Task: estimate the r²SCAN result for Y2MgPdO6 [P21/c].
Answer: C44 100 GPa, C55 70.5 GPa, C66 100 GPa, C15 -4.8 GPa, C25 -4.2 GPa and C35 9.6 GPa

Task: estimate the r²SCAN result for monoclinic La2CuSi2 [C2/m].
Answer: C44 57.4 GPa, C55 37.5 GPa, C66 43.5 GPa, C15 -17.2 GPa, C25 -3.6 GPa and C35 -23.4 GPa

Q: What does r2SCAN+rVV10 give for C10H28Cl2N2O2S2 [P-1]?
A: The C45 is -1.4 GPa, the C46 is 0.4 GPa and the C56 is 1.6 GPa.

Task: estimate the r2SCAN+rVV10 result for PtAgBi6 [R-3].
Answer: C11 81.3 GPa, C12 58.8 GPa, C13 45.5 GPa, C33 40.8 GPa, C44 17.9 GPa and C14 -3.7 GPa

Task: estimate the r2SCAN+U result for orthorhombic EuMnO3 [Pnma].
Answer: C11 238 GPa, C12 130 GPa, C13 119 GPa, C22 276 GPa, C23 150 GPa and C33 287 GPa

Q: What does r²SCAN give for ZrNiPt [Cmcm]?
A: The C44 is 34.3 GPa, the C55 is 117 GPa and the C66 is 86.3 GPa.

Q: What does r²SCAN give for HfPt4Cu3 [I4/mmm]?
A: The C11 is 278 GPa, the C12 is 172 GPa, the C13 is 183 GPa, the C33 is 254 GPa, the C44 is 89.6 GPa and the C66 is 109 GPa.

Q: What does r2SCAN+rVV10 give for Ba3As4O [P21/c]?
A: The C11 is 46.4 GPa, the C12 is 22.1 GPa, the C13 is 23.2 GPa, the C22 is 51.8 GPa, the C23 is 27.9 GPa and the C33 is 64.1 GPa.